At the HSE06 level, Pb2VO(AsO4)2 (#14) shows a calculated minimum direct band gap of 2.75 eV and a calculated Eg^SOC of 2.72 eV.
At the PBEsol level, the Ba-Ca-Zn-Bi compound BaCaZnBi2 (#36) ((001) biaxial strain, ε = +1%) shows an atomic volume of 32.4 A^3/atom.